Simulation summary

NbTaHfSi6 in P2, No. 3
functional: HSE06 hybrid DFT
theoretical energy band gap: 0.00 eV

Cs2Na2B10O17 in C2/c
functional: HSE06 hybrid DFT
theoretical energy band gap: 6.46 eV

NaH2Cl3 in P21/m, No. 11
functional: HSE06 hybrid DFT
theoretical energy band gap: 6.65 eV

TiCs2F4Cl2 in C2/m, No. 12
functional: DSH
theoretical energy band gap: 8.11 eV

AlCuRhHf (110) in F-43m, No. 216, 8.8 Å thick
functional: DFT (PBEsol)
theoretical energy band gap: 0.00 eV

Ba6Sb2AsBr3 in C2/m, No. 12
functional: r2SCAN+rVV10
theoretical energy band gap: 1.15 eV

PuRb2F7 in C2/c, No. 15
functional: r2SCAN meta-GGA
theoretical energy band gap: 1.41 eV

ZrTeS2 in Pm, No. 6
functional: HSE06+D3(BJ)
remark: doubtful
theoretical energy band gap: 0.46 eV